Formula; Space group; Functional; Bulk modulus [GPa]; experimental value
monoclinic CaP₂N₄; Cc, No. 9; r²SCAN; 121; -
tetragonal intermetallic CaPd₂Ga₂; P4/nmm, No. 129; r²SCAN; 94; -
MgSiO₃ post-perovskite; -; rigid-ion Morse (force field); 216; bulk modulus 248 GPa (post-perovskite, zero-pressure value from equation-of-state fit to high-pressure data, laser-heated diamond anvil cell)
monoclinic Zr₃BS₂; C2/m, No. 12; r²SCAN; 132; -
orthorhombic intermetallic ZrTiMo; Imma, No. 74; r²SCAN; 146; -
MnCoAl5; P4/mmm; r²SCAN; 109; -
orthorhombic lanthanum yttrium telluride (LaYTe₃); Cmcm, No. 63; r2SCAN+rVV10; 53; -
cubic intermetallic CoZn; Pm3̄m, No. 221; LDA; 199; -
YCo3Ga2; Cmmm; r²SCAN; 117; -
ferroelectric LiTaO3; R3c; r²SCAN; 133; bulk modulus 125.9 GPa (single crystal, 298 K, constant E, Reuss value from measured single-crystal elastic constants)
tetragonal intermetallic ScTaFeRu; P4mm, No. 99; r²SCAN; 175; -
orthorhombic intermetallic TaNiAl; Amm2, No. 38; r²SCAN; 191; -
Y2PtGe2; C2/m; r²SCAN; 103; -
Mg30CdZnO32; P4/mmm; r²SCAN; 167; -
tetragonal intermetallic Fe₅Pt₄Ni; P4/mmm, No. 123; PET-OMat-S (machine-learned potential); 157; -
skutterudite CeOs₄P₁₂; -; PBEsol, Reuss's bound at 300 K, on the crystal relaxed again in that; 186; bulk modulus 150 GPa (filled skutterudite, LaFe4P12 type, x-ray diffraction)
Hf2ZrSi2; P4/mbm; r²SCAN; 144; -
orthorhombic intermetallic VRuIrPt; Pmmm, No. 47; MACE-MPA-0 (machine-learned potential); 306; -
tetragonal yttrium tantalum oxide (YTaO₄); I4₁/amd, No. 141; r2SCAN+rVV10; 143; -
tetragonal NaPb₂Zn₂V₃O₁₂; I4₁/acd, No. 142; r2SCAN+U; 105; -
Bi5CuS8; C2; r²SCAN; 44; -
Sr6PdPt2; P-31m; r²SCAN; 29; -
orthorhombic lutetium tungsten oxide (LuWO₄); Cmmm, No. 65; r²SCAN; 207; -
tetragonal palladium copper antimonide (Pd₅CuSb); P4/mmm, No. 123; r²SCAN; 154; -